[hybrid DFT (HSE06)] wurtzite AlN, vacant Al site (VAl): transition level above valence band (-2/-3) = 2.80 eV, transition level below conduction band (-2/-3) = 2.80 eV
[hybrid DFT (HSE06)] SrMoO3 (P-1, #2): electronic permittivity = 8.55, refractive index = 2.92, birefringence = 0.976, reflectance below the gap = 0.241, electronic polarisability = 11.0 Å³ per formula unit